Computed values

LaYScGa2 (F222) by optPBE-vdW => density of states within about 0.4 eV of the Fermi level 1.074 states/eV per atom
Ag2BiCuSe4 (I-4, No. 82) by r2SCAN+rVV10 => magnetic moment 0.00 μB/atom
ordered CdSe0.2S0.8 (R3m, No. 160), missing sulfur atom, 3a site at x = 0, y = 0, z = 0.25, growth conditions giving the lowest defect formation energy by r2SCAN+rVV10 with HSE06 band edges (remark: further charges may be stable) => formation energy with Fermi level in mid gap 1.28 eV
TiBC (P6_3/mmc, No. 194) by PBEsol+DMFT => largest lasting moment of a d shell in the paramagnet 0.166 μB, largest instantaneous moment of a d shell 1.556 μB, mass enhancement of the quasiparticles 1.188
calcium zinc oxysulfide (CaZnOS) (Pnma, No. 62) by r2SCAN => mean on site force constant (Ca) 112 N/m, mean on site force constant (Zn) 147 N/m, mean on site force constant (O) 177 N/m, mean on site force constant (S) 112 N/m
La3Re2O9 (P-1, No. 2) by r2SCAN => bulk over shear modulus 2.34, longitudinal sound speed 5.33 km/s, transverse sound speed 2.78 km/s, mean sound speed 3.11 km/s, Debye temperature 385 K, minimum lattice thermal conductivity 1.0 W/(m K)
NaTl2F3 (Immm, No. 71) by r2SCAN+rVV10 => electron mass (along a) 0.15 m_e, electron mass (along b) 0.56 m_e, electron mass (along c) 2.2 m_e
ordered In0.5Al0.5Sb (I-42d, No. 122), substitutional carbon on the antimony site, defect formation energy minimized over growth conditions by r2SCAN+rVV10 with HSE06 band edges => formation energy with Fermi level in mid gap 2.13 eV
LaIrIn2 (Cmcm, No. 63), dilute limit of Al doping by r2SCAN (remark: it replaces In) => heat of solution at saturation 0.66 eV, change of volume -5.2 Å³ per solute atom
melt-quenched amorphous ZnSnO3 by r2SCAN (remark: a learned potential made the glass) => static dielectric constant 15.21, electronic dielectric constant 4.31
Sc6Rh5Ag (Immm, No. 71) by r2SCAN => elastic constant (C44) 52.6 GPa, elastic constant (C55) 18.3 GPa, elastic constant (C66) 51.5 GPa
Ta2Co3Ni2 (C2/m, No. 12) by r2SCAN => states at Fermi level with spin-orbit coupling 0.62 per eV per atom, cohesive energy with spin-orbit coupling 5.58 eV/atom
Sr2FeInO5 (Cmc2_1, No. 36) by r2SCAN+U => mean Bader charge (Sr) 1.59 e, mean Bader charge (Fe) 1.76 e, mean Bader charge (In) 1.87 e, mean Bader charge (O) -1.36 e
TaW (C2/m, No. 12) by r2SCAN => formation energy -0.07 eV/atom
arsenopyrite-type RuSbS, missing sulfur atom by r2SCAN with HSE06 band edges => transition level above valence band (-1/-2) 0.89 eV, transition level below conduction band (-1/-2) 0.65 eV
Rb2UCl5F (Cm, No. 8) by r2SCAN+U => volume 31.5 Å³/atom
LaInTeO6 (P312, No. 149), electron carriers by HSE06+SOC => Seebeck coefficient at 600 K (doping 1e+18 per cm³) -489 μV/K, Seebeck coefficient at 600 K (doping 1e+19 per cm³) -293 μV/K, Seebeck coefficient at 600 K (doping 1e+20 per cm³) -121 μV/K
scandium monosilicide (ScSi) (Pnma, No. 62) by r2SCAN => shear modulus 80 GPa, Young's modulus 193 GPa
Cs2Cd2SSe2 (C2/m, No. 12) by optB88-vdW => electron effective mass 0.23 m_e
wurtzite-stannite copper zinc tin sulphide, p-type transport by HSE06+SOC => Seebeck coefficient at 900 K (doping 1e+18 per cm³) 704 μV/K, Seebeck coefficient at 900 K (doping 1e+19 per cm³) 510 μV/K, Seebeck coefficient at 900 K (doping 1e+20 per cm³) 318 μV/K, Seebeck coefficient at 900 K (doping 1e+21 per cm³) 150 μV/K
Ho4Co3Ga16 (P4/mmm, No. 123) by r2SCAN => wavelength (dip in reflectance) 570 nm, reflectance (dip in reflectance) 57 %
Ba2Sc3GaO8 (P3, No. 143), same cell size and shape as Ba2Al3GaO8 by LDA+U => computed band gap 3.26 eV
MgGa2Al2 (I4/mmm), neutral Mg-on-Al antisite, 45-atom cell by HSE06 (remark: doubtful) => density of states within about 0.4 eV of the Fermi level 0.236 states/eV per atom
BiMnO(PO4) (P-1, No. 2) by r2SCAN+U shifted to the HSE06 gap => onset of direct absorption at 1 per μm 4.24 eV, computed onset above band gap 0.15 eV, onset of direct absorption at 10 per μm 5.35 eV, direct absorption at 589 nm 0.00 per μm, efficiency of an ideal solar cell 0.5 μm thick by direct absorption 0.0 %